Calculated properties

Mg2Ni3O8 (C2/m), (001) surface, ending in Mg over 2 O, from the bulk band edges by DFT-HSE06 → E_vac − E_CBM 4.8 eV